First-principles data

## Hf2ZrS6 [C2/m]
DFT (LDA) results
volume of the unit cell (Z = 2): 373.8 Å³

## trigonal CaMg₂PAs [P3m1]
WC results
volume of the unit cell (Z = 1): 110.4 Å³

## Mg3WAu12 [P4/mmm]
DFT (r2SCAN) results
volume of the unit cell (Z = 1): 277.4 Å³

## tetragonal V₅GaAl₂ [I4/mmm]
DFT (r2SCAN) results
volume of the unit cell: 223.7 Å³
number of atoms in the cell: 16